At the r2SCAN+rVV10 level, monoclinic GeSiSe3 in C2/m (at 600 K) shows a cubic forces at classical thermal displacements percent of harmonic of 24, a four phonon percent of heat carrying phonons scattering of 18 and a tunnelling percent of conductivity of 5.